* monoclinic InSb₃S₂Te₄ [No. 6], -2% biaxial strain parallel to (001): r2SCAN+D3(BJ) strain energy E_s 5.871 meV per atom, mean biaxial stress (tension positive) -1.611 GPa
* orthorhombic Sc₄Al₃Si [No. 25]: DFT-r2SCAN 3d-projected electron count per Sc site in the occupied bands 1.8, occupied Sc 3d band center relative to the Fermi level -1.30 eV, 3p-projected electron count per Al site in the occupied bands 2.6, occupied Al 3p band center relative to the Fermi level -2.17 eV, 3p-projected electron count per Si site in the occupied bands 3.3, occupied Si 3p band center relative to the Fermi level -2.72 eV
* rhombohedral Ba₆BiAl(BO₃)₆(3-2-12) surface [No. 148]: band alignment in G0W0 (on r2SCAN's bands) (remark: about 0.6 eV less on a face of like energy) IP (G0W0, most stable surface) 6.78 eV, G0W0 electron affinity of the most stable surface 0.41 eV
* PbMnIrO6 [P-31c]: r2SCAN+U principal component of the electric field gradient at the lead site -11.7 ×10²¹ V/m², η of the EFG at Pb 0.00, principal component of the electric field gradient at the manganese site 0.97 ×10²¹ V/m², η of the EFG at Mn 0.00, magnitude of the Mn quadrupole coupling constant 7.75 MHz, highest-frequency Mn NQR line 2.32 MHz
* trigonal Y₃LuO₆ [No. 156]: DFT-r2SCAN (remark: without LO-TO splitting) maximum zone-center phonon frequency (no LO-TO splitting) 563 cm-1
* tetragonal Fe₂PtPd [No. 123], +2.4% biaxial strain parallel to (001): HISS (remark: doubtful: it relaxed to a cell whose proportions differ from the given one's by over 8%) lowest zone-center optical phonon frequency (negative if imaginary) 120.8 cm-1
* tetragonal Li₂Ti₂Ir₂GaSi [No. 115]: DFT-r2SCAN 450 nm reflectance 57 %, 550 nm reflectance 53 %, 633 nm reflectance 48 %, 650 nm reflectance 47 %
* tetragonal Nb₄MnRh₅ [No. 123]: DFT-r2SCAN 4d-projected electron count per Nb site in the occupied bands 4.1, occupied Nb 4d band center relative to the Fermi level -2.49 eV, 3d-projected electron count per Mn site in the occupied bands 5.5, occupied Mn 3d band center relative to the Fermi level -2.97 eV, 4d-projected electron count per Rh site in the occupied bands 8.3, occupied Rh 4d band center relative to the Fermi level -2.93 eV
* YSc2InN4 [Cm]: DFT-PBEsol (remark: without LO-TO splitting) maximum zone-center phonon frequency (no LO-TO splitting) 599 cm-1
* magnesium(0001) (P6₃/mmc) deposited on lanthanum antimonide (100) (Fm-3m): r2SCAN+rVV10 work of separation W_sep 0.878 J/m^2, minimum distance across the interface d_min 2.88 Å, CPD -0.0241 eV
* tetragonal Pd₅HgAs [No. 123]: PBEsol+SOC T_c (μ* = 0.10) 0.00 K, T_c (μ* = 0.16) 0.00 K
* AgGa3Al6 [Cmc21]: DFT-r2SCAN ε_1 at 633 nm -42, ε″(633 nm) 27